Computed values

DFT (PBEsol) run on orthorhombic Co2NiCu (Pmm2) (remark: another spin order may be lower) finished: magnetic moment per formula unit = 3.82 μB
DFT (r2SCAN) run on W2Si3 (I4/mmm) finished: magnetic moment per formula unit = 0.00 μB
DFT (r2SCAN) run on Mn2Al3Si2 (I4/mmm) finished: magnetic moment per formula unit = 0.00 μB
DFT (r2SCAN) run on L12 NdPt3 (remark: 4f moments left out) finished: magnetic moment per formula unit = 0.00 μB
PBE0 run on orthorhombic PbLuAgF6 (Imm2) finished: magnetic moment per formula unit = 0.00 μB
PBE+U run on tetragonal MgMnTe2 (P-4m2) finished: magnetic moment per formula unit = 0.00 μB
r2SCAN+rVV10 run on Ba2Mg2Bi2O (I4/mmm) finished: magnetic moment per formula unit = 0.00 μB
hybrid DFT (HSE06) run on tetragonal SrMnZnP (P4/nmm) (remark: other calculations of this phase find no net moment) finished: magnetic moment per formula unit = 4.66 μB